DFT results

When a random alloy of Cu2SiSe0.75S2.25 [Cc] is calculated with HSE06, the gaps to the conduction edge at other points (zone-boundary point k = (0, 1, 0)) is 2.37 eV, the gaps to the conduction edge at other points (zone-boundary point k = (0.5, 0.5, −0.5)) is 2.46 eV and the gaps to the conduction edge at other points (near k = (0.6, 0, −0.59)) is 2.53 eV.